DFT results

DFT-r2SCAN predicts that the 57Fe Mössbauer spectrum of Fe7Ge6Sc4 (Im-3m) has a mean isomer shift against α-iron of 0.18 mm/s.